Simulation summary

Task: estimate the DFT (r2SCAN) result for Rb3Cu2PdCl9 (#164).
Answer: total magnetic moment 0.02 μB per formula unit

Task: estimate the r2SCAN+U+rVV10 result for NaMnRuBr6 (#149).
Answer: net moment per formula unit 0.00 μB

Q: What does r2SCAN+rVV10 give for Ga3Al6Sb5As4 (C2)?
A: The net magnetic moment is 0.00 μB/formula unit.

Task: estimate the DFT (r2SCAN) result for Cr3VS6 (#146).
Answer: M_tot per f.u. 11.0 μB

Task: estimate the HISS result for VAu (#129) (remark: other calculations of this phase find no net moment).
Answer: net magnetic moment 1.71 μB per formula unit

Task: estimate the r2SCAN+rVV10 result for NbS3-HP (#11).
Answer: magnetic moment per formula unit 0.00 μB

Q: What does DFT (r2SCAN) give for Ta2Ni3Ga (#194)?
A: The net moment is 2.49 μB/formula unit.

Task: estimate the DFT (r2SCAN) result for ZnIn2SnO6 (#146).
Answer: total magnetic moment per formula unit 0.00 μB

Task: estimate the DFT (r2SCAN) result for HfBe2 (#191).
Answer: total magnetic moment 0.00 μB/formula unit

Task: estimate the DFT-PBE result for cubic inverse perovskite Ca3SiO.
Answer: total spin moment 0.00 μB per formula unit

Q: What does DFT (r2SCAN) give for Ti5CuAlC3 (R3m)?
A: The total spin moment is 0.68 μB per formula unit.

Q: What does DFT (r2SCAN) give for Ti2FePtN (Cmmm) (remark: another spin order may be lower)?
A: The magnetic moment is 2.17 μB per formula unit.

Task: estimate the WC result for Co3CuInBi (P3m1) (remark: another spin order may be lower).
Answer: magnetic moment 1.43 μB per formula unit

Q: What does DFT (r2SCAN) give for MnCo6P4 (#187)?
A: The total spin moment is 0.00 μB/formula unit.

Task: estimate the DFT (r2SCAN) result for K2CuMnF6 (I4/mmm).
Answer: total magnetic moment 4.0 μB per formula unit

Q: What does DFT (r2SCAN) give for La2B5 (#14)?
A: The magnetic moment per formula unit is 0.00 μB.

Task: estimate the DFT (r2SCAN) result for In4C4PH12ClF12 (#216).
Answer: net magnetic moment 0.00 μB/formula unit

Task: estimate the r2SCANh result for Mg6SiO8 (#225).
Answer: net moment 0.00 μB/formula unit

Q: What does MVS give for CoPt2Zn (#99) (remark: another spin order may be lower)?
A: The magnetic moment per formula unit is 2.12 μB.

Q: What does DFT-PBEsol give for Ni3In (Pm-3m)?
A: The total spin moment is 0.69 μB per formula unit.

Q: What does DFT-PBEsol give for PaNi (#63)?
A: The magnetic moment is 0.00 μB/formula unit.

Q: What does optB88-vdW give for Ce3Pd3Bi4 (#220)?
A: The net moment per formula unit is 0.00 μB.

Q: What does r2SCAN+rVV10 give for Sc3AsSe3 (#221)?
A: The net moment is 0.00 μB/formula unit.

Q: What does DFT (r2SCAN) give for Y5RuSi2 (#55)?
A: The total spin moment is 0.37 μB/formula unit.

Task: estimate the DFT (r2SCAN) result for Mn2IrGa (#119).
Answer: net magnetic moment 0.0 μB/formula unit

Task: estimate the r2SCAN+rVV10 result for Ra2VSe4 (P21/m).
Answer: total magnetic moment 0.00 μB per formula unit

Task: estimate the DFT-PBE result for HfTiV2O8 (#8) (remark: another spin order may be lower).
Answer: total spin moment per formula unit 2.00 μB

Task: estimate the rev-vdW-DF2 result for ZrVS3Se (#156) (remark: another spin order may be lower).
Answer: total spin moment 1.02 μB per formula unit

Q: What does vdW-DF3-opt2 give for Pb3GeBr8 (#166)?
A: The magnetic moment is 0.00 μB/formula unit.

Q: What does DFT (r2SCAN) give for Bi3VMoSiO12 (#1)?
A: The net moment per formula unit is 0.00 μB.

Task: estimate the DFT-PBEsol result for Mn2FeTe3 (#167) (remark: another spin order may be lower).
Answer: total magnetic moment 7.89 μB/formula unit

Task: estimate the AM05 result for HfMn6Sn6 (#191) (remark: other calculations of this phase find no net moment).
Answer: magnetic moment 12.77 μB/formula unit